| Crystal | Symmetry | Functional | Bulk modulus B [GPa] | expt. |
|---|---|---|---|---|
| hexagonal PbTe | P6<sub>3</sub>/mmc | r2SCAN+rVV10 | 44 | PbTe (NaCl type, Fm-3m): bulk modulus = 41.1 GPa (single crystal, 298 K, ultrasonic) |